Calculated properties

According to r2SCAN+U, MoU₃Rb₂O₁₂ (C2/m, No. 12) has a hole effective density of states (Nv) at room temperature of 3.4e+19 cm⁻³, a separation of the two highest valence bands in the VBM spin channel of 0.06 eV and a ΔE to VB top of opposite spin of 1.38 eV.

At the r2SCAN+U level, K2SrNi(NO2)6 (Fm-3) shows a hole effective density of states (Nv) at room temperature of 8.4e+20 cm⁻³, a separation of the two highest valence bands in the VBM spin channel of 0.00 eV and a ΔE to VB top of opposite spin of 0.98 eV.

At the r2SCAN+U level, CrWF6 (R-3) shows a hole effective density of states (Nv) at room temperature of 4e+20 cm⁻³, a separation of the two highest valence bands in the VBM spin channel of 0.03 eV and a ΔE to VB top of opposite spin of 1.60 eV.

According to r2SCAN+U+rVV10, Fe₂NiTlCl₈ (Cm, No. 8) has a hole effective density of states (Nv) at room temperature of 8.7e+20 cm⁻³, a separation of the two highest valence bands in the VBM spin channel of 1.07 eV and a ΔE to VB top of opposite spin of 0.85 eV.

At the r²SCAN level, AmK₃O₄ (P2/c, No. 13) shows a hole effective density of states (Nv) at room temperature of 3.3e+20 cm⁻³, a separation of the two highest valence bands in the VBM spin channel of 0.00 eV and a ΔE to VB top of opposite spin of 1.05 eV.

At the r2SCAN+rVV10 level, Sn₂UNaS₆ (R3, No. 146) shows a hole effective density of states (Nv) at room temperature of 1.6e+20 cm⁻³, a separation of the two highest valence bands in the VBM spin channel of 0.39 eV and a ΔE to VB top of opposite spin of 0.06 eV.

At the r2SCAN+rVV10 level, (NH4)2CuBr4·2H2O (P42/mnm) shows a hole effective density of states (Nv) at room temperature of 2.3e+19 cm⁻³, a separation of the two highest valence bands in the VBM spin channel of 0.21 eV and a ΔE to VB top of opposite spin of 0.34 eV.

At the r2SCAN+U+rVV10 level, Rb2NiBr5 (I4mm) shows a hole effective density of states (Nv) at room temperature of 2.2e+20 cm⁻³, a separation of the two highest valence bands in the VBM spin channel of 0.00 eV and a ΔE to VB top of opposite spin of 0.09 eV.

According to r²SCAN, perovskite PuSrO₃ has a hole effective density of states (Nv) at room temperature of 8.8e+19 cm⁻³, a separation of the two highest valence bands in the VBM spin channel of 0.00 eV and a ΔE to VB top of opposite spin of 2.04 eV.

At the r2SCAN+U level, MoAgF₆ (P1̄, No. 2) shows a hole effective density of states (Nv) at room temperature of 9.2e+19 cm⁻³, a separation of the two highest valence bands in the VBM spin channel of 0.60 eV and a ΔE to VB top of opposite spin of 0.49 eV.

At the r2SCAN+U level, FeCoNa₂F₈ (Cmmm, No. 65) shows a hole effective density of states (Nv) at room temperature of 4.3e+20 cm⁻³, a separation of the two highest valence bands in the VBM spin channel of 0.81 eV and a ΔE to VB top of opposite spin of 0.56 eV.

According to r2SCAN+rVV10, Fr2NaAmBr6 (Fm-3m) has a hole effective density of states (Nv) at room temperature of 4.6e+20 cm⁻³, a separation of the two highest valence bands in the VBM spin channel of 0.00 eV and a ΔE to VB top of opposite spin of 0.98 eV.

According to r²SCAN, Cu₂GdLiF₈ (I222, No. 23) has a hole effective density of states (Nv) at room temperature of 7.6e+20 cm⁻³, a separation of the two highest valence bands in the VBM spin channel of 0.01 eV and a ΔE to VB top of opposite spin of 0.63 eV.

At the r2SCAN+U level, LiMn₃H₆Se₈O₂₄ (R3̄, No. 148) shows a hole effective density of states (Nv) at room temperature of 8.1e+20 cm⁻³, a separation of the two highest valence bands in the VBM spin channel of 0.00 eV and a ΔE to VB top of opposite spin of 0.71 eV.

According to r²SCAN, TaGdCa₂O₆ (Pc, No. 7) has a hole effective density of states (Nv) at room temperature of 6.2e+20 cm⁻³, a separation of the two highest valence bands in the VBM spin channel of 0.00 eV and a ΔE to VB top of opposite spin of 0.05 eV.

At the r2SCAN+U level, VMgAs₂O₇ (P2₁/c, No. 14) shows a hole effective density of states (Nv) at room temperature of 5.5e+20 cm⁻³, a separation of the two highest valence bands in the VBM spin channel of 0.00 eV and a ΔE to VB top of opposite spin of 0.59 eV.

According to r2SCAN+U, UGaKCl₆ (P3̄1c, No. 163) has a hole effective density of states (Nv) at room temperature of 2.2e+20 cm⁻³, a separation of the two highest valence bands in the VBM spin channel of 0.00 eV and a ΔE to VB top of opposite spin of 0.53 eV.

According to r2SCAN+U, CoPtF6 (R-3) has a hole effective density of states (Nv) at room temperature of 2.1e+21 cm⁻³, a separation of the two highest valence bands in the VBM spin channel of 0.00 eV and a ΔE to VB top of opposite spin of 0.22 eV.

At the r2SCAN+U level, Li2AgUCl8 (P-1) shows a hole effective density of states (Nv) at room temperature of 4.1e+20 cm⁻³, a separation of the two highest valence bands in the VBM spin channel of 0.58 eV and a ΔE to VB top of opposite spin of 0.00 eV.

At the r2SCAN+U level, MnRbCsF₆ (F4̄3m, No. 216) shows a hole effective density of states (Nv) at room temperature of 8.1e+20 cm⁻³, a separation of the two highest valence bands in the VBM spin channel of 0.00 eV and a ΔE to VB top of opposite spin of 0.39 eV.

According to r2SCAN+rVV10, Rb2InNpBr6 (P21/c) has a hole effective density of states (Nv) at room temperature of 1e+20 cm⁻³, a separation of the two highest valence bands in the VBM spin channel of 0.00 eV and a ΔE to VB top of opposite spin of 0.91 eV.

At the r2SCAN+U level, V₅CrO₁₂ (C2, No. 5) shows a hole effective density of states (Nv) at room temperature of 1e+21 cm⁻³, a separation of the two highest valence bands in the VBM spin channel of 0.01 eV and a ΔE to VB top of opposite spin of 1.99 eV.

According to r²SCAN, IrMg₃O₆ (R3̄, No. 148) has a hole effective density of states (Nv) at room temperature of 5.7e+20 cm⁻³, a separation of the two highest valence bands in the VBM spin channel of 0.00 eV and a ΔE to VB top of opposite spin of 0.14 eV.

According to r2SCAN+rVV10, UAg₂Cs₂Te₄ (C2/m, No. 12) has a hole effective density of states (Nv) at room temperature of 3.7e+19 cm⁻³, a separation of the two highest valence bands in the VBM spin channel of 0.33 eV and a ΔE to VB top of opposite spin of 0.17 eV.

At the r²SCAN level, Cs2CuHgF6 (I4/mmm) shows a hole effective density of states (Nv) at room temperature of 1.4e+20 cm⁻³, a separation of the two highest valence bands in the VBM spin channel of 0.58 eV and a ΔE to VB top of opposite spin of 0.12 eV.

According to r2SCAN+U, MnMgNa₂F₆ (P2₁/c, No. 14) has a hole effective density of states (Nv) at room temperature of 1.6e+21 cm⁻³ and a separation of the two highest valence bands in the VBM spin channel of 0.00 eV.

At the r2SCAN+U level, WCrCa₂O₆ (P1̄, No. 2) shows a hole effective density of states (Nv) at room temperature of 3.2e+20 cm⁻³, a separation of the two highest valence bands in the VBM spin channel of 0.01 eV and a ΔE to VB top of opposite spin of 1.32 eV.

At the r²SCAN level, Ta₃Ba₇O₁₅ (P1, No. 1) shows a hole effective density of states (Nv) at room temperature of 7.5e+20 cm⁻³, a separation of the two highest valence bands in the VBM spin channel of 0.00 eV and a ΔE to VB top of opposite spin of 0.01 eV.

According to r2SCAN+U, BaYb2CoO5 (Pnma) has a hole effective density of states (Nv) at room temperature of 1.6e+20 cm⁻³, a separation of the two highest valence bands in the VBM spin channel of 0.00 eV and a ΔE to VB top of opposite spin of 0.25 eV.

According to r2SCAN+rVV10, KAgAuBr6 (P1) has a hole effective density of states (Nv) at room temperature of 2e+20 cm⁻³, a separation of the two highest valence bands in the VBM spin channel of 0.50 eV and a ΔE to VB top of opposite spin of 0.46 eV.

According to r2SCAN+U+rVV10, MnSrCl₆ (C2/c, No. 15) has a hole effective density of states (Nv) at room temperature of 3.2e+20 cm⁻³, a separation of the two highest valence bands in the VBM spin channel of 0.00 eV and a ΔE to VB top of opposite spin of 0.04 eV.

According to r2SCAN+rVV10, NpPbCsTe₃ (P2₁/m, No. 11) has a hole effective density of states (Nv) at room temperature of 8.4e+19 cm⁻³, a separation of the two highest valence bands in the VBM spin channel of 0.00 eV and a ΔE to VB top of opposite spin of 0.91 eV.